When the Sc-Pt-Zn compound Sc$_{2}$Pt$_{2}$Zn$_{15}$ (R$\bar{3}$m) is calculated with r2SCAN meta-GGA, the interband ε2 (3 eV) is 17 and the interband ε2 (5 eV) is 6.2.
When NbHTeS (R3m) is calculated with r2SCAN+rVV10, the volume is 17.7 Å³/atom.
When n-type conduction in Sr$_{3}$Rh$_{8}$B$_{6}$ (strontium rhodium boride) (Fmmm) is calculated with r2SCAN + spin-orbit coupling (remark: The undoped crystal's own electrons and holes change the coefficient by 10 μV/K or more up to 10²¹ per cm³ at 300 K, up to 10²¹ at 600 K and up to 10²¹ at 900 K, and the second set's often at heavier doping and lower temperature too. Those values, of which some even have their sign reversed, hang on the overlap, and on giving electrons and holes the same relaxation time. r2SCAN can close a real gap. HSE06 gives these bands no gap), the Seebeck coefficient at 300 K (doping 1e+18 per cm³) is 2 μV/K, the Seebeck coefficient at 300 K (doping 1e+19 per cm³) is 2 μV/K, the Seebeck coefficient at 300 K (doping 1e+20 per cm³) is 3 μV/K and the Seebeck coefficient at 300 K (doping 1e+21 per cm³) is 6 μV/K.
We ran rMS-RPBEl on $\mathrm{Cl_{Se}}$ in ordered W$_{0.75}$Mo$_{0.25}$S$_{1.5}$Se$_{0.5}$ (Imm2) (substituted fraction x = 1/4) (remark: doubtful: it includes the strain energy of another functional's geometry) and found that its substitution energy is 1.50 eV.
When K$_{3}$Cu$_{2}$FeF$_{9}$ (potassium copper iron fluoride) (P$\bar{3}$m1) is calculated with r2SCAN+U, the site moments (Cu) is -0.59 μB and the site moments (Fe) is 3.78 μB.
We ran HSE06 hybrid DFT on dizirconium silicide (I4/mmm) and found that its density of states within about 0.2 eV of the Fermi level is 0.474 states/eV per atom.
We ran HISS+SOC on AuInSb$_{2}$ (gold indium antimonide) (P4mm) and found that its calculated band gap is 0.00 eV.
When ordered Hg$_{0.5}$Zn$_{0.5}$Se (Pna2$_{1}$) is calculated with r2SCAN + spin-orbit coupling (remark: The undoped crystal's own electrons and holes change the coefficient by 10 μV/K or more up to 10¹⁸ per cm³ at 600 K and up to 10¹⁹ at 900 K, and the second set's often at heavier doping and lower temperature too. Those values, of which some even have their sign reversed, hang on the gap, and on giving electrons and holes the same relaxation time. r2SCAN usually makes a gap too narrow. HSE06 gives these bands a gap of 0.97 eV), the undoped conductivity over relaxation time (a, 600 K) is 0.038 ×10¹⁸ per Ω m s, the undoped conductivity over relaxation time (a, 900 K) is 0.29 ×10¹⁸ per Ω m s and the undoped conductivity over relaxation time (b, 900 K) is 0.30 ×10¹⁸ per Ω m s.